Computed values

We ran r²SCAN+U on Tl2Mn(H2P2O7)2·2H2O (space group P-1) and found that its rms vibrational amplitude of thallium along a single axis at T = 298 K is 0.186 angstrom, its rms vibrational amplitude of manganese along a single axis at T = 298 K is 0.128 angstrom, its rms vibrational amplitude of hydrogen along a single axis at T = 298 K is 0.185 angstrom, its rms vibrational amplitude of phosphorus along a single axis at T = 298 K is 0.124 angstrom and its rms vibrational amplitude of oxygen along a single axis at T = 298 K is 0.155 angstrom.
We ran r²SCAN+rVV10 on Nb3SBr7 (space group P3m1) and found that its rms vibrational amplitude of niobium along a single axis at T = 298 K is 0.088 angstrom, its rms vibrational amplitude of sulfur along a single axis at T = 298 K is 0.095 angstrom and its rms vibrational amplitude of bromine along a single axis at T = 298 K is 0.106 angstrom.
We ran r²SCAN+rVV10 on HfAg2Cs2S4 (space group C222) and found that its rms vibrational amplitude of cesium along a single axis at T = 298 K is 0.159 angstrom, its rms vibrational amplitude of silver along a single axis at T = 298 K is 0.156 angstrom, its rms vibrational amplitude of hafnium along a single axis at T = 298 K is 0.097 angstrom and its rms vibrational amplitude of sulfur along a single axis at T = 298 K is 0.123 angstrom.
When ordered Sc2Te2.5S0.5 (space group C2/m) is calculated with r²SCAN+rVV10, the rms vibrational amplitude of scandium along a single axis at T = 298 K is 0.103 angstrom, the rms vibrational amplitude of tellurium along a single axis at T = 298 K is 0.100 angstrom and the rms vibrational amplitude of sulfur along a single axis at T = 298 K is 0.094 angstrom.
We ran DFT-r2SCAN on Cu7Ag (space group Fm-3m) and found that its rms vibrational amplitude of copper along a single axis at T = 298 K is 0.087 angstrom and its rms vibrational amplitude of silver along a single axis at T = 298 K is 0.073 angstrom.
We ran r²SCAN+rVV10 on TmOI (space group P4/nmm) and found that its rms vibrational amplitude of thulium along a single axis at T = 298 K is 0.079 angstrom, its rms vibrational amplitude of oxygen along a single axis at T = 298 K is 0.083 angstrom and its rms vibrational amplitude of iodine along a single axis at T = 298 K is 0.114 angstrom.
When Ba3Te2O9 (space group P63/mmc) is calculated with DFT-r2SCAN, the rms vibrational amplitude of barium along a single axis at T = 298 K is 0.095 angstrom, the rms vibrational amplitude of tellurium along a single axis at T = 298 K is 0.070 angstrom and the rms vibrational amplitude of oxygen along a single axis at T = 298 K is 0.100 angstrom.
We ran DFT-r2SCAN on Nb2Ir2InSb (space group I-42d) and found that its rms vibrational amplitude of niobium along a single axis at T = 298 K is 0.058 angstrom, its rms vibrational amplitude of iridium along a single axis at T = 298 K is 0.059 angstrom, its rms vibrational amplitude of indium along a single axis at T = 298 K is 0.066 angstrom and its rms vibrational amplitude of antimony along a single axis at T = 298 K is 0.062 angstrom.
When rankinite (Ca3Si2O7) is calculated with DFT-r2SCAN, the rms vibrational amplitude of calcium along a single axis at T = 298 K is 0.086 angstrom, the rms vibrational amplitude of silicon along a single axis at T = 298 K is 0.069 angstrom and the rms vibrational amplitude of oxygen along a single axis at T = 298 K is 0.094 angstrom.
When BiNiO5As (space group P-1) is calculated with r²SCAN+U, the rms vibrational amplitude of bismuth along a single axis at T = 298 K is 0.081 angstrom, the rms vibrational amplitude of nickel along a single axis at T = 298 K is 0.077 angstrom, the rms vibrational amplitude of arsenic along a single axis at T = 298 K is 0.071 angstrom and the rms vibrational amplitude of oxygen along a single axis at T = 298 K is 0.093 angstrom.
When CrScSr3O6 (space group R-3c) is calculated with r²SCAN+U, the rms vibrational amplitude of strontium along a single axis at T = 298 K is 0.072 angstrom, the rms vibrational amplitude of scandium along a single axis at T = 298 K is 0.062 angstrom, the rms vibrational amplitude of chromium along a single axis at T = 298 K is 0.058 angstrom and the rms vibrational amplitude of oxygen along a single axis at T = 298 K is 0.078 angstrom.
We ran DFT-r2SCAN on InY3S6 (space group Pnnm) and found that its rms vibrational amplitude of yttrium along a single axis at T = 298 K is 0.083 angstrom, its rms vibrational amplitude of indium along a single axis at T = 298 K is 0.095 angstrom and its rms vibrational amplitude of sulfur along a single axis at T = 298 K is 0.085 angstrom.